{"compound": "hexagonal Mn2SbBi", "space_group": "P-6m2, No. 187", "method": "PET-OMat-S (machine-learned potential)", "cell volume V [Å³]": 87.98, "number of formula units Z": 1}
{"compound": "Ba3RhIn", "space_group": "Pm", "method": "DFT (r2SCAN)", "unit cell volume [Å³]": 403.6, "number of atoms in the cell": 10, "volume per atom [Å³]": 40.36}